Compound, Space group, Theory, Remark, Result
Ni5Pt6Al, C2/m, r2SCAN, -, ΔE_hull 5 meV/atom; E_coh 5.40 eV atom⁻¹; density of states at the Fermi level 0.74 per eV per atom; γ_bare 21.0 mJ/(mol K²); ρ_calc 15.53 g cm⁻³; E_form (SOC) -0.307 eV atom⁻¹
WFe4Zn, F-43m, r2SCAN, -, ΔE_hull 194 meV/atom; E_coh 4.50 eV atom⁻¹; density of states at the Fermi level 0.56 per eV per atom; γ_bare 7.86 mJ/(mol K²); ρ_calc 10.47 g cm⁻³; E_form (SOC) 0.193 eV atom⁻¹
CaInSn, P63/mmc, r2SCAN, -, ΔE_hull 16 meV/atom; E_coh 3.14 eV atom⁻¹; density of states at the Fermi level 0.11 per eV per atom; γ_bare 0.78 mJ/(mol K²); ρ_calc 5.27 g cm⁻³; E_form (SOC) -0.558 eV atom⁻¹
Au2Al with 3 of 16 Au atoms replaced by Ni and 2 of 8 Al atoms by Ga, -, r2SCAN, it fails the test of stability, volume change relative to the constituent elements -4.95 %; Δ_fH -0.282 eV/atom; decomposition energy (compound minus competing phases) 0.054 eV/atom